DFT results

hexagonal GaBNAs (space group P6̄m2, hexagonal), +1% (0001) biaxial strain
functional: PET-OMAD-S+D3(BJ) (machine-learned potential)
E_strained − E_unstrained: 4.790 meV per atom
average in-plane normal stress (+ tensile, − compressive): 4.963 GPa

TaNb2Pd2 (space group I4/mmm)
functional: r2SCAN
ρ: 11.48 g/cm³
energy above the convex hull of competing phases: 24 meV per atom
cohesive energy: 6.08 eV per atom
Fermi-level density of states: 0.76 per eV per atom

monoclinic ordered Ba₀.₅Sr₀.₅HgO₂ (space group C2/m, monoclinic)
functional: HSEsol
computed bandgap energy: 3.9 eV

orthorhombic Mn₃YLa₂P₃O₃ (space group Pmmn, orthorhombic), u: 5.5, double counting: following, kelvin: 600
functional: PBEsol+DMFT at 600 K with U = 5.5 eV
smaller of the magnetic-ion shares of the valence and conduction band edge states in DMFT, taken as 0 when no gap exists or a wide band sets it: 39 %

orthorhombic ordered Ba₀.₅Sr₀.₅AgP (space group Pmma, orthorhombic)
functional: HSEsol
computed bandgap energy: 0.6 eV

hexagonal ZnNaP (space group P6₃/mmc, hexagonal)
functional: PBE
E_form: -0.4 eV per atom

HfTaCN (space group P4/mmm)
functional: PBEsol
ρ: 14.31 g/cm³
avg. NN distance rNN: 2.231 angstrom
lattice parameter a: 3.156 angstrom
c-axis lattice parameter: 4.491 angstrom
⟨d⟩ from the Ta site to its 6 NNs: 2.236 angstrom

cubic BaF2 (space group Fm-3m)
functional: PBEsol+D3
lowest zone-centre optic mode frequency (negative when imaginary): 195.1 1/cm